| Formula | Symmetry | Method | Formation energy [eV per atom] |
|---|---|---|---|
| Cs<sub>2</sub>SHCl | #129 | r2SCAN+rVV10 | -1.5 |
| TiRh4Zn2Al | P4/mmm | DFT-r2SCAN | -0.9 |